First-principles data

Compound; Space group; Theory; Remark; B/G; Speed of sound (longitudinal) [km s⁻¹]; Shear-wave speed cs [km s⁻¹]; Mean sound velocity vm [km s⁻¹]; ΘD [K]; Minimum lattice thermal conductivity [W/m-K]
Ni8RhSe8; Fm-3m; DFT-r2SCAN; metallic, and in good metals electrons carry most of the heat; 2.58; 4.82; 2.44; 2.73; 316; 0.82
CsHoTe3Zn; Cmcm, no. 63; r²SCAN+rVV10; -; 1.54; 2.73; 1.61; 1.79; 162; 0.31
La2CoGa; P21/m; DFT-r2SCAN; metallic, and in good metals electrons carry most of the heat; 4.33; 2.93; 1.23; 1.39; 141; 0.35
IrNb6W; Amm2, no. 38; DFT-r2SCAN; metallic, and in good metals electrons carry most of the heat; 2.81; 5.34; 2.62; 2.94; 340; 0.89
In3MgRh4; I4/mmm, no. 139; DFT-r2SCAN; metallic, and in good metals electrons carry most of the heat; 2.00; 5.17; 2.83; 3.16; 373; 0.95
Ba11Nb6S28; P1, no. 1; r²SCAN+rVV10; -; 2.41; 3.99; 2.06; 2.31; 234; 0.52
Ba4S3Se; Cmmm, no. 65; r²SCAN+rVV10; -; 1.75; 4.20; 2.39; 2.66; 246; 0.48
MgO2Zn; Pmc21, no. 26; DFT-r2SCAN; -; 2.96; 6.80; 3.28; 3.69; 482; 1.4
Sr3Rh7Cu2; R-3m; DFT-r2SCAN; metallic, and in good metals electrons carry most of the heat; 2.65; 4.68; 2.35; 2.63; 300; 0.76
LaPt2SrZn2; P-3m1, no. 164; DFT-r2SCAN; metallic, and in good metals electrons carry most of the heat; 6.44; 3.09; 1.11; 1.26; 132; 0.36
AgAuSc2; P4/mmm, no. 123; DFT-r2SCAN; metallic, and in good metals electrons carry most of the heat; 2.64; 4.31; 2.16; 2.42; 268; 0.66
Au4In3SbSn2; P3m1, no. 156; DFT-r2SCAN; metallic, and in good metals electrons carry most of the heat; 4.96; 3.08; 1.23; 1.39; 144; 0.37
BiCs2F6Rb; Fm-3m, no. 225; DFT-r2SCAN; -; 4.25; 2.82; 1.19; 1.35; 140; 0.35
AlCaMgY; F-43m, no. 216; DFT-r2SCAN; metallic, and in good metals electrons carry most of the heat; 1.42; 5.53; 3.33; 3.69; 370; 0.77
Bi2CuMnSe5; Cmc21, no. 36; r²SCAN+rVV10; metallic, and in good metals electrons carry most of the heat; 1.88; 2.55; 1.42; 1.58; 164; 0.36
C7H11NO3S; Cc; r²SCAN+rVV10; -; 2.15; 3.87; 2.07; 2.31; 342; 1.1
B2BaLaO6; R-3, no. 148; DFT-r2SCAN; metallic, and in good metals electrons carry most of the heat; 3.57; 4.94; 2.23; 2.52; 300; 0.84
Ca2Cu3Ge4Pt; P-4m2, no. 115; DFT-r2SCAN; metallic, and in good metals electrons carry most of the heat; 3.22; 4.27; 2.00; 2.26; 258; 0.68
MgRu2Ta; P4/mmm, no. 123; DFT-r2SCAN; metallic, and in good metals electrons carry most of the heat; 1.95; 5.28; 2.91; 3.25; 389; 1.0
Cu3F6KO8P3; C2/c, no. 15; DFT-r2SCAN; -; 2.18; 3.97; 2.12; 2.37; 299; 0.82
Ca3O6U; R-3, no. 148; DFT-r2SCAN; -; 2.39; 5.69; 2.95; 3.30; 397; 1.1
PdPt2Ta; Pmmn, no. 59; DFT-r2SCAN; metallic, and in good metals electrons carry most of the heat; 2.76; 4.66; 2.31; 2.59; 309; 0.83
Al3Cu5; Cmmm, no. 65; DFT-r2SCAN; metallic, and in good metals electrons carry most of the heat; 2.73; 5.68; 2.82; 3.16; 406; 1.2
Rh7Y; Fm-3m, no. 225; DFT-r2SCAN; metallic, and in good metals electrons carry most of the heat; 1.85; 5.83; 3.27; 3.64; 441; 1.1
Ti3Ir2Au3; P-62m; DFT-r2SCAN; metallic, and in good metals electrons carry most of the heat; 2.55; 4.46; 2.26; 2.54; 298; 0.78
BaAg5S4; P-1; r²SCAN+rVV10; metallic, and in good metals electrons carry most of the heat; 2.71; 2.86; 1.42; 1.59; 163; 0.37
MoO8P2; P21212, no. 18; r²SCAN+rVV10; -; 1.81; 5.12; 2.89; 3.21; 414; 1.1
Cu2F6Sr; C2/m, no. 12; DFT-r2SCAN; -; 3.04; 4.54; 2.17; 2.44; 299; 0.84
La3OZn; Pm-3m, no. 221; r²SCAN+rVV10; metallic, and in good metals electrons carry most of the heat; 1.91; 4.22; 2.34; 2.61; 266; 0.58
AgPd2S3; P-3m1, no. 164; DFT-r2SCAN; -; 3.08; 3.93; 1.87; 2.10; 237; 0.61
Cu2HfZn4; I4/mmm, no. 139; DFT-r2SCAN; metallic, and in good metals electrons carry most of the heat; 2.35; 4.58; 2.39; 2.67; 329; 0.89
CaPt9Y2; R-3m, no. 166; DFT-r2SCAN; metallic, and in good metals electrons carry most of the heat; 3.34; 4.13; 1.91; 2.15; 243; 0.63